r²SCAN run on Y3UZr2N6 (space group C2/m, No. 12) finished: magnetic moment per formula unit = 0.00 μB
r²SCAN run on KBaTa2S6 (space group P-3m1) finished: magnetic moment per formula unit = 0.00 μB
r²SCAN run on LiPdH (space group P4/mmm) finished: magnetic moment per formula unit = 0.00 μB
LAK run on Fe2O3 (space group R-3c, No. 167) (remark: doubtful: the result may owe much to the strain of another method's geometry; other calculations of this phase find no net moment) finished: magnetic moment per formula unit = 9.80 μB
r2SCAN+rVV10 run on UP2S7 (space group Fddd, No. 70) finished: magnetic moment per formula unit = 2.0 μB
r2SCAN+U+rVV10 run on TlVHBr2 (space group C2, No. 5) finished: magnetic moment per formula unit = 0.00 μB
PBE run on Na3VSb2Cl2 (space group Fmm2) (remark: another spin order may be lower) finished: magnetic moment per formula unit = 2.00 μB
r2SCAN+rVV10 run on InTaF6 (space group R-3, No. 148) finished: magnetic moment per formula unit = 0.00 μB
r2SCAN+rVV10 run on As2SeS (space group P21, No. 4) finished: magnetic moment per formula unit = 0.00 μB
r²SCAN run on Sc8In23MoS47Cl (space group P1, No. 1) (remark: the magnetic order is undecided) finished: magnetic moment per formula unit = 2.52 μB
r²SCAN run on Li3MgHf8Zr4N16 (space group C2/m, No. 12) finished: magnetic moment per formula unit = 0.00 μB
r²SCAN run on GdPdZn (space group P-62m, No. 189) (remark: the magnetic order is undecided) finished: magnetic moment per formula unit = 0.00 μB
r²SCAN run on MgPd2Sn2 (space group Pmmn, No. 59) finished: magnetic moment per formula unit = 0.00 μB
PBEsol run on Cs2NiCl5 (space group I4mm, No. 107) (remark: another spin order may be lower) finished: magnetic moment per formula unit = 1.00 μB
HSE06 run on Ir2InO6 (space group P-31m, No. 162) (remark: doubtful: the cell's symmetry or starting geometry may have kept it from a lower structure; another spin order may be lower) finished: magnetic moment per formula unit = 3.00 μB
r²SCAN run on Zn3Mo2N4 (space group P-3m1, No. 164) finished: magnetic moment per formula unit = 0.00 μB